Calculated properties

Formula; Space group; Method; Mn²⁺ luminescence energy from r2SCAN+U [eV]
rhombohedral Mg4HgS5; R3m; r2SCAN+U, scaled to measurement; 2.27